DFT results

At the DFT-r2SCAN level, Hf2CoNi (space group Amm2) shows a volume per atom of 15.6 A^3/atom.